First-principles data

* NaCl-type thorium monoselenide (ThSe): PBEsol, harmonic, at constant volume constant-volume heat capacity at 298 K (PBEsol, harmonic approximation) 47.8 J/(mol K)
* potassium triiodomercurate(II) (KHgI3) (Pna21, no. 33): r2SCAN+rVV10 lattice vibrational entropy at 50 K 88.0 J/(mol K), lattice vibrational entropy at 100 K 157.5 J/(mol K), lattice vibrational entropy at 200 K 239.0 J/(mol K), lattice vibrational entropy at 298 K 287.5 J/(mol K), lattice vibrational entropy at 600 K 374.5 J/(mol K), lattice vibrational entropy at 1000 K 438.0 J/(mol K)
* AlGa2InO6 (P21/m, no. 11): r2SCAN, harmonic, at constant volume isochoric heat capacity at 298 K from r2SCAN harmonic lattice dynamics 181 J/(mol K)
* CuCoTe6 (R-3): DFT-r2SCAN energy above the hull (EAH) 142 meV/atom, E_coh 2.72 eV per atom, D(E_F) 0.54 per eV per atom, bare Sommerfeld coefficient 10.08 mJ/(mol K²), calculated density 7.45 g/cm³, ΔH_f (incl. SOC) 0.053 eV per atom
* Sr3NdTi4O12 (Pm): r2SCAN+U energy above the hull (EAH) 0.0 meV/atom, D(E_F) 0.15 per eV per atom, bare Sommerfeld coefficient 7.2 mJ/(mol K²), calculated density 5.49 g/cm³, total magnetic moment without the 4f contribution 1 μB per formula unit
* NH4MnAs3S6 (R3, no. 146): DFT-r2SCAN lattice vibrational entropy at 50 K 50 J/(mol K), lattice vibrational entropy at 100 K 138 J/(mol K), lattice vibrational entropy at 200 K 285 J/(mol K), lattice vibrational entropy at 298 K 388 J/(mol K), lattice vibrational entropy at 600 K 592 J/(mol K), lattice vibrational entropy at 1000 K 756 J/(mol K)
* PdSc2Ge (P21/m, no. 11): DFT-r2SCAN energy above the hull (EAH) 14 meV/atom, E_coh 4.93 eV per atom, D(E_F) 0.17 per eV per atom, bare Sommerfeld coefficient 1.60 mJ/(mol K²), calculated density 5.83 g/cm³
* FeWBaP2 (I-4m2, no. 119): PBEsol+DMFT electronic specific-heat coefficient γ 30.410 mJ/(mol K²)
* LiV6O13 (C2/m): r2SCAN+U energy above the hull (EAH) 42 meV/atom, D(E_F) 0.09 per eV per atom, bare Sommerfeld coefficient 4.4 mJ/(mol K²), calculated density 3.84 g/cm³
* Os7CoSi8 (Pm-3m, no. 221): a learned potential, harmonic, on a structure that the potential relaxed and DFT didn't ω_upper/ω_lower of the lowest phonon gap (MLIP, 1 if none) 1, E_ZP (ML potential) 43.7 meV/atom, vibrational entropy at 298 K by a learned potential 413 J/(mol K)
* La3BC2Br2 (Pnma, no. 62): DFT-r2SCAN energy above the hull (EAH) 0.0 meV/atom, E_coh 5.69 eV per atom, D(E_F) 0.16 per eV per atom, bare Sommerfeld coefficient 3.04 mJ/(mol K²), calculated density 5.69 g/cm³
* orthorhombic aluminium molybdate (Al2Mo3O12): DFT-r2SCAN lattice vibrational entropy at 50 K 26 J/(mol K), lattice vibrational entropy at 100 K 82 J/(mol K), lattice vibrational entropy at 200 K 207 J/(mol K), lattice vibrational entropy at 298 K 314 J/(mol K), lattice vibrational entropy at 600 K 554 J/(mol K), lattice vibrational entropy at 1000 K 755 J/(mol K) [experiment: Al2Mo3O12 (P21/c): standard entropy = 286.6 J/(mol K)]
* Mn2ZnTe4 (Fd-3m, no. 227): r2SCAN+rVV10 energy above the hull (EAH) 38 meV/atom, E_coh 3.11 eV per atom, D(E_F) 0.37 per eV per atom, bare Sommerfeld coefficient 6.09 mJ/(mol K²), calculated density 6.05 g/cm³, ΔH_f (incl. SOC) -0.449 eV per atom
* TaAlSrBaO6 (F-43m, no. 216): PET-OMAD-S (machine-learned potential) average linear thermal expansion coefficient at 300 K 8.657 ppm/°C, Grüneisen constant γ at 300 K 1.663, Cp (300 K) 200.0 J/(mol K), third-law entropy at 298.15 K 210.8 J/(mol K)
* Li2Ti2RhIrGa2 (P-4m2): DFT-r2SCAN energy above the hull (EAH) 0.0 meV/atom, E_coh 4.52 eV per atom, D(E_F) 0.66 per eV per atom, bare Sommerfeld coefficient 12.40 mJ/(mol K²), calculated density 8.10 g/cm³, ΔH_f (incl. SOC) -0.677 eV per atom
* Fe2CoMn3 (P2/m): PBEsol+DMFT (remark: not the ground state) electronic specific-heat coefficient γ 38.928 mJ/(mol K²)
* Y3Mg3CuAuAl (P-6): DFT-r2SCAN energy above the hull (EAH) 9 meV/atom, E_coh 3.60 eV per atom, D(E_F) 0.57 per eV per atom, bare Sommerfeld coefficient 12.15 mJ/(mol K²), calculated density 5.11 g/cm³, ΔH_f (incl. SOC) -0.452 eV per atom
* manganese metal (Mn) (Im-3m, no. 229): DFT-r2SCAN energy above the hull (EAH) 0.0 meV/atom, E_coh 3.23 eV per atom, D(E_F) 0.71 per eV per atom, bare Sommerfeld coefficient 1.66 mJ/(mol K²), calculated density 6.10 g/cm³ [experiment: density = 6.24 g/cm³ (δ, high-temperature phase, first solid formed on freezing); Mn (I-43m): cohesive energy = 280.7 kJ/mol (enthalpy of atomization); Mn (phase not stated): Sommerfeld coefficient = 13.8 mJ/(mol K²) (2 to 4 K)]
* MgCa (Pm-3m, no. 221): DFT-r2SCAN energy above the hull (EAH) 18 meV/atom, E_coh 1.98 eV per atom, D(E_F) 0.78 per eV per atom, bare Sommerfeld coefficient 3.68 mJ/(mol K²), calculated density 1.71 g/cm³
* WNb2Hf2C5 (R3m, no. 160): PBEsol+DMFT electronic specific-heat coefficient γ 6.37 mJ/(mol K²)
* VMn2O5 (Pnma, no. 62): r2SCAN, quasi-harmonic to first order, at constant pressure, with the electrons' part, if any heat capacity at constant pressure at 300 K (r2SCAN) 154.4 J/(mol K)
* MnZr4S8 (R-3m): DFT-r2SCAN energy above the hull (EAH) 26 meV/atom, E_coh 5.51 eV per atom, D(E_F) 0.32 per eV per atom, bare Sommerfeld coefficient 9.8 mJ/(mol K²), calculated density 4.03 g/cm³
* Ca2Mg3CdSb4 (Cm): PET-OMAD-S (machine-learned potential) average linear thermal expansion coefficient at 300 K 16.45 ppm/°C, Grüneisen constant γ at 300 K 1.406, Cp (300 K) 243.3 J/(mol K), third-law entropy at 298.15 K 386.5 J/(mol K)
* Ga2Pt2Ca (P4/nmm, no. 129): DFT-r2SCAN energy above the hull (EAH) 0.0 meV/atom, E_coh 4.78 eV per atom, D(E_F) 0.43 per eV per atom, bare Sommerfeld coefficient 5.05 mJ/(mol K²), calculated density 10.2 g/cm³, ΔH_f (incl. SOC) -0.933 eV per atom